Computed values

crystal & symmetry & theory & result \\
\hline
Ta2MoZn2 & P4/mbm & r²SCAN & cell volume 157.3 Å³; number of formula units Z 2; volume per atom 15.73 Å³ \\
In$_{3}$P$_{2}$Sb & I$\bar{4}$m2 & PBE+D4 & conventional cell volume (Z = 2) 344.6 Å³; volume per atom 28.72 Å³ \\
In$_{2}$BSb$_{3}$ & Imm2 & GGA-PBEsol & volume of the conventional unit cell 337.2 Å³; number of atoms in the cell 12 \\
ZrNbAlC & P6$_{3}$mc & r²SCAN & unit cell volume 126.6 Å³; number of atoms in the cell 8 \\
LaPtCuSi$_{2}$ & I$\bar{4}$m2 & r²SCAN & unit cell volume (Z = 2) 177.2 Å³ \\
KBaSb & P6$_{3}$/mmc & DFT-LDA & unit cell volume 216.2 Å³; number of atoms in the cell 6; volume per atom 36.03 Å³ \\
In2MoO6 & P-31m & PET-OMat-S (machine-learned potential) & cell volume V (Z = 1) 110.0 Å³ \\
ZrMoGa$_{3}$ & Pmma & r²SCAN & cell volume V (20 atoms) 338.2 Å³ \\